Simulation summary

* CoGeMg (space group P4/nmm, No. 129), +1.5% biaxial strain in the (001) plane: r²SCAN strain along the (001) plane normal -1.227 %
* CrFe$_{4}$Pt$_{18}$V (space group I4/mmm, No. 139), -1.6% biaxial strain in the (001) plane: GGA-PBEsol (remark: not the ground state) strain along the (001) plane normal 1.784 %
* FeIr$_{2}$Zn (space group P4/mmm, No. 123), +1% biaxial strain in the (001) plane: GGA-PBEsol strain along the (001) plane normal -1.309 %
* UPdSb2 (space group P4/nmm), +3% biaxial strain in the (001) plane: GGA-PBEsol strain along the (001) plane normal -3.129 %